First-principles data

According to r2SCAN+rVV10, MgHg2Te3 in Cc has a unit cell volume (24 atoms) of 822.0 Å³.

According to MACE-MPA-0 (machine-learned potential), MgCu2SnS4 in No. 111 has a unit cell volume (Z = 1) of 168.9 Å³.

At the r2SCAN meta-GGA level, Sr2CdZnO4 in Cm shows a unit cell volume of 229.9 Å³, a number of formula units Z of 2 and a volume per atom of 14.37 Å³.

At the GGA-PBEsol level, SnSi4CGe4 in No. 8 shows a unit cell volume (Z = 2) of 393.0 Å³ and a volume per atom of 19.65 Å³.

At the GGA-PBEsol level, Ag8In3Au in No. 160 shows a unit cell volume (hexagonal axes, Z = 3) of 685.0 Å³ and a volume per atom of 19.03 Å³.

According to SevenNet-l3i5 (machine-learned potential), Mg2Co in No. 180 has a unit cell volume of 307.0 Å³, a number of formula units Z of 6 and a volume per atom of 17.06 Å³.

According to r2SCAN+rVV10, B4ON3F in Cm has a unit cell volume of 172.6 Å³ and a number of formula units Z of 2.

According to HSE06 hybrid DFT, ordered Mg0.6Hg0.4Se0.1S0.1Te0.8 in No. 6 has a unit cell volume (20 atoms) of 650.6 Å³.